Computed values

[r²SCAN+rVV10] magnesium dichloride [I-42d, No. 122]: volume of the conventional unit cell (Z = 4) = 318.7 Å³
[LDA] Nb2SbO7F [Cmmm]: unit-cell volume (22 atoms) = 262.9 Å³
[r²SCAN] calcium scandate [Cmcm, No. 63]: unit cell volume = 331.2 Å³, number of formula units Z = 4
[r²SCAN] NH4CdCl3-type strontium hafnium selenide: unit cell volume = 529.0 Å³, number of atoms in the cell = 20, volume per atom = 26.45 Å³
[GGA-PBEsol] CoCu2O2Se2Sr2 [I4/mmm, No. 139]: cell volume V (Z = 2) = 289.3 Å³, volume per atom = 16.07 Å³
[MS-B86bl] AlCo5 [P4/mmm, No. 123]: unit-cell volume = 67.27 Å³, number of atoms in the cell = 6
[r²SCAN] AlB2-type CrB2 [P6/mmm]: volume of the unit cell (3 atoms) = 23.52 Å³
[r²SCAN] BiLiO6Sc2 [R3, No. 146]: unit-cell volume (hexagonal axes) = 363.5 Å³, number of formula units Z = 3
[SevenNet-l3i5 (machine-learned potential)] CuOSbSe [R3m, No. 160]: cell volume (hexagonal axes, Z = 3) = 225.5 Å³
[r²SCAN] AgAlMgSc [F-43m, No. 216]: unit cell volume = 302.4 Å³, number of atoms in the cell = 16
[r²SCAN] Ga2Ni2Si [P-3m1, No. 164]: cell volume V = 65.05 Å³, number of formula units Z = 1
[r²SCAN] palladium ditelluride [P-3m1, No. 164]: cell volume V = 75.05 Å³, number of atoms in the cell = 3
[r²SCAN] Ge2Si [Imma, No. 74]: unit-cell volume (156 atoms) = 3415 Å³
[r²SCAN] Ru2RhNi2Ti5 [R-3m]: unit cell volume (hexagonal axes) = 424.3 Å³, number of formula units Z = 3
[r²SCAN] Co7Ni [P4/nmm, No. 129]: unit-cell volume = 172.5 Å³, number of atoms in the cell = 16, volume per atom = 10.78 Å³
[r²SCAN] Fe5Ge [P4/mmm, No. 123]: volume of the conventional unit cell = 72.88 Å³, number of formula units Z = 1
[SCAN] BF2O3RbZn2 [R32, No. 155]: cell volume V (hexagonal axes) = 427.0 Å³, number of atoms in the cell = 27, volume per atom = 15.81 Å³
[SevenNet-0 (machine-learned potential)] HfO8Ti2Zr [P2, No. 3]: cell volume = 157.9 Å³, number of atoms in the cell = 12, volume per atom = 13.16 Å³
[r²SCAN+SOC] MgSr4Zn [P4/mmm, No. 123]: unit cell volume = 241.6 Å³, number of atoms in the cell = 6, volume per atom = 40.27 Å³
[GGA-PBEsol] InN2Sc [P4/mmm, No. 123]: unit cell volume = 47.76 Å³, number of atoms in the cell = 4
[HSE06] Pd3Sc2V [P2/m, No. 10]: conventional cell volume (Z = 1) = 102.9 Å³
[PET-OMAD-S+D3(BJ) (machine-learned potential)] Ag2BrCl [P4/mmm]: unit-cell volume = 82.59 Å³, number of formula units Z = 1
[GGA-PBEsol] K2Li2Ta3NbO12 [R3]: unit cell volume (hexagonal axes) = 737.3 Å³, number of formula units Z = 3, volume per atom = 12.29 Å³
[HSE06] Al2Ca3Se6 [R3, No. 146]: volume of the conventional unit cell (hexagonal axes) = 957.7 Å³, number of formula units Z = 3